DFT results

Within SOGGA11, a Nb-for-Ge substitution (NbGe) in spinel nickel germanate (1 out of 4) is found to have a net spin moment of the cell of 15 μB and a largest spin moment on one atom of 1.541 μB.
orthorhombic HfSnGe<sub>2</sub>O<sub>8</sub> [Pmmm] was studied in PET-MAD-S 1.6 (machine-learned potential), where its volume equals 10.8 Å³ per atom.
Within SevenNet-l3i5 (machine-learned potential), orthorhombic In<sub>2</sub>BPAs<sub>2</sub> [Imm2] is found to have a lowest optical phonon at the zone centre (negative if imaginary) of 44.89 cm⁻¹.
Within r²SCAN, the (111) surface of LiMg2Ga [Fm-3m] is found to have a surface energy of 0.69 J/m².
monoclinic Ti<sub>2</sub>NbCo<sub>3</sub> [C2/c] was studied in HISS, where its density of states within about 0.4 eV of the Fermi level equals 0.277 states/eV per atom.
CuGaGeP3 [P1] was studied in r²SCAN+rVV10, where its density equals 4.45 g/cm³, its energy above competing phases equals 65 meV/atom and its cohesive energy equals 3.85 eV/atom.
N-type carriers in tetragonal MgCd<sub>2</sub>ZnSe<sub>4</sub> [I-4] was studied in HSE06 + SOC, where its highest power factor over relaxation time (300 K) equals 1.6 ×10¹⁰ W/(m K² s), its highest power factor over relaxation time (600 K) equals 4.3 ×10¹⁰ W/(m K² s) and its highest power factor over relaxation time (900 K) equals 7.6 ×10¹⁰ W/(m K² s).
Within r²SCAN+rVV10, tetragonal LaOTeSe<sub>2</sub> [P4/nmm] is found to have a shear modulus of 30 GPa and a Young's modulus of 79 GPa.
Within r²SCAN, triclinic Ba(PF<sub>6</sub>)F [P-1] is found to have a rms displacement at 298 K (Ba, a) of 0.101 Å, a rms displacement at 298 K (Ba, b) of 0.127 Å, a rms displacement at 298 K (Ba, c) of 0.119 Å, a rms displacement at 298 K (P, a) of 0.118 Å, a rms displacement at 298 K (P, b) of 0.108 Å and a rms displacement at 298 K (P, c) of 0.113 Å.
Within r²SCAN with HSE06 band edges, Se on Sb's site in half-Heusler ScPdSb [F-43m] (in the growth that favours it most) (remark: further charges may be stable) is found to have a formation energy with Fermi level at valence band top (charge +1) of 1.38 eV and a formation energy with Fermi level at valence band top (charge 0) of 1.81 eV.
The (10-1) surface of YO(OH) [P21/m] (ending in H over O) was studied in r²SCAN, where its surface energy equals 0.72 J/m².
Within r²SCAN, tetragonal Ce<sub>2</sub>Rh<sub>2</sub>Tl [P4/mbm] is found to have a states at the Fermi level of 1.24 per eV per atom.
TaNbTi2C2 [P3m1] was studied in HSE06 (remark: doubtful: it includes the strain energy of another functional's geometry), where its formation energy equals -0.71 eV per atom.
Within r²SCAN+rVV10 with HSE06 band edges, the cubic GaP(110)/cubic CuCl(110) heterointerface (remark: not checked against measurements) is found to have a valence offset (film less substrate) of 0.24 eV and a conduction offset (film less substrate) of 0.09 eV.
A vacant sulfur site in kesterite-type ZnAg2GeS4 was studied in r²SCAN with HSE06 band edges, where its emission width at 300 K (electron capture at charge +1) equals 0.41 eV.
Within HSE06, a S vacancy defect (VS) in orthorhombic GeAsS [Pnna] (remark: further charges may be stable) is found to have a transition level above valence band (+2/0) of 0.21 eV, a transition level below conduction band (+2/0) of 2.38 eV, a transition level above valence band (0/-1) of 1.94 eV, a transition level below conduction band (0/-1) of 0.65 eV, a transition level above valence band (-1/-2) of 2.38 eV and a transition level below conduction band (-1/-2) of 0.21 eV.